Simulation summary

1. As1 Mg2 N3 (space group Cmc21, orthorhombic): DFT (r2SCAN) theoretical density 3.83 g/cm³, E_hull (compound itself excluded from the hull) -139 meV/atom, crystal binding energy relative to isolated atoms 4.10 eV atom⁻¹
2. Fe1 O6 Se2 Sn1 (space group P-1, triclinic): r2SCAN+U+rVV10 theoretical density 5.07 g/cm³, E_hull (compound itself excluded from the hull) 75 meV/atom
3. manganese pyroantimonate (space group C2/m, monoclinic): r2SCAN+U theoretical density 4.84 g/cm³, E_hull (compound itself excluded from the hull) 133 meV/atom
4. In4 S8 Sb1 (space group Cm, monoclinic): r2SCAN+rVV10 theoretical density 4.26 g/cm³
5. Eu2Ir2O7 (space group Fd-3m): DFT (r2SCAN) theoretical density 9.75 g/cm³
6. LaIn5 (space group Cmmm): DFT (r2SCAN) theoretical density 7.39 g/cm³, E_hull (compound itself excluded from the hull) 48 meV/atom, crystal binding energy relative to isolated atoms 3.01 eV atom⁻¹, DOS at E_F 0.37 per eV per atom
7. Hf5 Rh4 Zr1 (space group P4/mmm, tetragonal): DFT (r2SCAN) theoretical density 12.79 g/cm³, mean nearest-neighbour distance 2.831 angstrom, lattice parameter along the a axis 3.290 angstrom, unit-cell edge length c 16.74 angstrom, avg. NN distance at the Zr site (14 neighbors) 3.236 angstrom
8. LiZn10GaGe8Se16S12 (space group C2): r2SCAN+rVV10 theoretical density 4.42 g/cm³, E_hull (compound itself excluded from the hull) 49 meV/atom, crystal binding energy relative to isolated atoms 3.40 eV atom⁻¹
9. N2 Sc1 Y1 (space group Fd-3m, cubic): DFT (r2SCAN) theoretical density 5.17 g/cm³, E_hull (compound itself excluded from the hull) 59 meV/atom, crystal binding energy relative to isolated atoms 6.44 eV atom⁻¹
10. lepidocrocite (iron(III) oxide-hydroxide) (space group Cmc21, orthorhombic): r2SCAN+U+rVV10 theoretical density 4.01 g/cm³, E_hull (compound itself excluded from the hull) 31 meV/atom [observed: density 3.961 g/cm³ (lepidocrocite, X-ray)]
11. Ni2 Pu1 Si2 (space group I4/mmm, tetragonal): DFT (r2SCAN) theoretical density 9.25 g/cm³, E_hull (compound itself excluded from the hull) -50 meV/atom, crystal binding energy relative to isolated atoms 5.12 eV atom⁻¹, DOS at E_F 0.96 per eV per atom
12. Co3 Fe1 S4 Se4 (space group C2/m, monoclinic): r2SCAN+rVV10 theoretical density 5.556 g/cm³, mean nearest-neighbour distance 2.279 angstrom, lattice parameter along the a axis 10.23 angstrom, b 6.599 angstrom, unit-cell edge length c 7.824 angstrom, lattice angle β of the conventional cell 130.0 degrees
13. Gd1 I6 K3 (space group C2, monoclinic): r2SCAN+rVV10 theoretical density 3.71 g/cm³, E_hull (compound itself excluded from the hull) 40 meV/atom, crystal binding energy relative to isolated atoms 3.21 eV atom⁻¹
14. S4 Se2 V3 (space group P3m1, trigonal): r2SCAN+D3(BJ) theoretical density 4.415 g/cm³, mean nearest-neighbour distance 2.381 angstrom, lattice parameter along the a axis 3.301 angstrom, unit-cell edge length c 17.50 angstrom, avg. NN distance at the V site (6 neighbors) 2.399 angstrom
15. Pb2Sb2Te3 (space group R-3m): rev-vdW-DF2 theoretical density 6.58 g/cm³, E_hull (compound itself excluded from the hull) 151 meV/atom, DOS at E_F 0.05 per eV per atom
16. amorphous Zr67Ni26Al7: DFT (r2SCAN) (remark: a learned potential made the glass) density (d) 6.761 g/cm³, mean coordination number (MCN) 12.377, average bond distance 3.022 angstrom, formation energy per atom (E_form) -0.191 eV atom⁻¹
17. In1 Mg2 N1 (space group P63/mmc, hexagonal): DFT (r2SCAN) theoretical density 4.34 g/cm³, E_hull (compound itself excluded from the hull) 52 meV/atom, crystal binding energy relative to isolated atoms 3.22 eV atom⁻¹, DOS at E_F 0.26 per eV per atom
18. Ba1 Sb2 V2 (space group Pmm2, orthorhombic): DFT (r2SCAN) theoretical density 5.96 g/cm³, E_hull (compound itself excluded from the hull) 75 meV/atom, crystal binding energy relative to isolated atoms 3.88 eV atom⁻¹, DOS at E_F 0.43 per eV per atom
19. Al1 Ge4 Pt3 Sr2 (space group P-4m2, tetragonal): DFT (r2SCAN) theoretical density 9.05 g/cm³
20. O6 Se1 Te1 (space group Pnn2, orthorhombic): DFT (r2SCAN) theoretical density 5.394 g/cm³, mean nearest-neighbour distance 1.820 angstrom, lattice parameter along the a axis 4.685 angstrom, b 4.926 angstrom, unit-cell edge length c 8.071 angstrom, average distance from Te to its 6 nearest neighbors 1.946 angstrom
21. La0.42Ta0.31Ge0.27O1.945 glass: r2SCAN+rVV10 (remark: a learned potential made the glass) mass per unit volume 6.41 g/cm³
22. PbTiO3 (space group R-3): r2SCAN+U+rVV10 theoretical density 6.60 g/cm³, E_hull (compound itself excluded from the hull) 41 meV/atom [observed: PbTiO3 (tetragonal, P4mm): density 7.999 g/cm³ (single crystal)]
23. lead zirconate titanate 50/50 (space group Fm-3m, cubic): DFT (r2SCAN) theoretical density 8.16 g/cm³, crystal binding energy relative to isolated atoms 5.89 eV atom⁻¹
24. Ag1 La2 O4 (space group I4/mmm, tetragonal): hybrid DFT (HSE06) theoretical density 7.03 g/cm³, E_hull (compound itself excluded from the hull) 57 meV/atom
25. Ba1 N9 Ta3 W3 (space group P31m, trigonal): DFT (r2SCAN) theoretical density 10.43 g/cm³, E_hull (compound itself excluded from the hull) 129 meV/atom, crystal binding energy relative to isolated atoms 6.67 eV atom⁻¹, DOS at E_F 0.28 per eV per atom
26. C4 Ge1 Sn3 (space group P-43m, cubic): DFT (r2SCAN) theoretical density 6.599 g/cm³, mean nearest-neighbour distance 2.081 angstrom, lattice parameter along the a axis 4.932 angstrom, average distance from Ge to its 4 nearest neighbors 2.024 angstrom, average distance from C to its 4 nearest neighbors 2.138 angstrom
27. Co1 Fe1 P1 (space group Pnma, orthorhombic): DFT (r2SCAN) theoretical density 7.50 g/cm³, E_hull (compound itself excluded from the hull) -30 meV/atom, crystal binding energy relative to isolated atoms 4.69 eV atom⁻¹, DOS at E_F 0.25 per eV per atom
28. sarcopside-type Ni3(PO4)2 (space group P21/c): r2SCAN+U+rVV10 theoretical density 4.47 g/cm³, E_hull (compound itself excluded from the hull) -26 meV/atom
29. amorphous Co59Y25B16: DFT (r2SCAN) (remark: a learned potential made the glass) mass per unit volume 6.63 g/cm³
30. Ta0.16Zr0.15La0.05Te0.64O2.055 glass: r2SCAN+rVV10 (remark: a learned potential made the glass) density (d) 5.851 g/cm³, Young's modulus (Y) 57.092 GPa, avg. CN of cations 4.675, average bond distance 2.029 angstrom, formation energy per atom (E_form) -1.954 eV atom⁻¹
31. Sb12Se48.8Si14Te25.2 glass: a learned potential mass per unit volume 4.457 g/cm³, number density n 30.086 atoms/nm³
32. Ca2 Pt3 Sn4 Zn1 (space group P-4m2, tetragonal): DFT (r2SCAN) theoretical density 8.96 g/cm³